According to DFT (r2SCAN), orthorhombic Na2SiO3 (space group Cmc21, no. 36) (remark: signs depend on the cell's orientation) has an ionic contribution to the clamped EO tensor element r33 of -0.50 pm/V, an ionic contribution to the clamped EO tensor element r23 of 0.24 pm/V, an ionic contribution to the clamped EO tensor element r42 of 0.20 pm/V, an ionic contribution to the clamped EO tensor element r51 of 0.08 pm/V and an ionic contribution to the clamped EO tensor element r13 of 0.07 pm/V.